Simulation summary

MoSi$_2$(001) [I4/mmm]/YMg(110) [Pm$\bar{3}$m] junction / r2SCAN+rVV10 / interface separation energy 3.38 J m-2 / minimum interfacial distance 2.68 Å / contact potential across the interface 0.882 eV
Cu(001) on N-ended Ta2N(0001) (ε-Fe2N structure) / r2SCAN+rVV10 / work of interfacial separation per unit area 2.10 J m-2 / work of adhesion (limited to the metal's work of cohesion) 2.10 J m-2 / contact angle θ 87.8 deg / film–substrate separation 1.57 Å
MgF$_2$(101) [P4$_2$/mnm]/LaGaO$_3$(110) [Pnma] junction, fit 3 / r2SCAN+rVV10 / interface separation energy 1.25 J m-2 / minimum interfacial distance 1.98 Å / interfacial dipole 1.24 eV
BaF$_2$(110) [Fm$\bar{3}$m]/YNiSb(110) [F$\bar{4}$3m] junction / r2SCAN+rVV10 / interface separation energy 1.06 J m-2 / minimum interfacial distance 2.18 Å / interfacial dipole -1.21 eV
ZrB$_{12}$(111) [Fm$\bar{3}$m]/TaRu(111) [P4/mmm] junction / r2SCAN+rVV10 / interface separation energy 5.40 J m-2 / minimum interfacial distance 2.05 Å / contact potential across the interface 1.56 eV
Fd-3m LaPt2(111) on Pnma IrSi(010) / r2SCAN+rVV10 / interface separation energy 3.35 J m-2 / minimum interfacial distance 2.31 Å / contact potential across the interface -1.05 eV
Fd-3m YNi2(111) on P6/mmm NbB2(10-11) / r2SCAN+rVV10 / interface separation energy 3.26 J m-2 / minimum interfacial distance 2.00 Å
Cu(111) on C(111) (diamond structure) / r2SCAN+rVV10 (remark: this method failed its lab check) / work of interfacial separation per unit area 1.37 J m-2 / work of adhesion (limited to the metal's work of cohesion) 1.37 J m-2 / contact angle θ 105 deg; vs measured: Cu on C (graphite): work of adhesion = 0.315 J/m² (liquid metal, contact angle)